DFT results

* chalcopyrite CdSb₂Si: HSE06+D3 calculated least direct gap 1.22 eV, calculated band gap with spin-orbit coupling 1.04 eV, density 5.54 g/cm³, energy above competing phases 105 meV/atom
* KNaMg2Si4O10F2 [C2/m]: DFT-HSE06 electronic permittivity 2.33, refractive index 1.53, birefringence 0.025, reflectance below the gap 0.043, electronic polarisability 17.7 Å³ per formula unit
* glassy S-P-Sb (13 at.% P and 8 at.% Sb, balance S): r²SCAN+rVV10 (remark: a learned potential made the glass; this method failed its lab check; its conductivities tend to be low) Allen-Feldman thermal conductivity at 300 K 0.164 W/(m K), thermal diffusivity at 300 K 0.125 mm²/s
* Tl2POF5 [I4mm]: r²SCAN+rVV10 shifted to the HSE06 gap onset of direct absorption at 1 per μm 4.63 eV, calculated onset above band gap 0.01 eV, onset of direct absorption at 10 per μm 5.76 eV, direct absorption at 589 nm 0.00 per μm, efficiency of an ideal solar cell 0.5 μm thick by direct absorption 0.0 %
* MnPdTe3 [Pm]: r²SCAN+rVV10 magnetisation 0.31 T, spin polarisation at Fermi level 33 %
* Rb2BiScTe4 [P2/m]: r²SCAN+rVV10 energy above hull 7 meV/atom, cohesive energy 3.40 eV/atom, density 5.39 g/cm³, formation energy with spin-orbit coupling -1.057 eV/atom
* Mg₃S₂SeTe₃Zn₃ [Cm, monoclinic], +2% uniaxial deformation along [010], cell otherwise fixed: DFT-PBEsol calculated smallest direct gap 1.453 eV
* IrCu₃Al₂ intermetallic [Cmmm, orthorhombic]: DFT-PBEsol density of states within about 0.2 eV of the Fermi level 0.443 states/eV per atom, shear modulus (Hill average) 63.81 GPa, Young's modulus (Hill average) 169.8 GPa, Poisson's ratio (Hill average) 0.331, longitudinal speed of sound in a polycrystal 5.166 km/s, transverse speed of sound in a polycrystal 2.598 km/s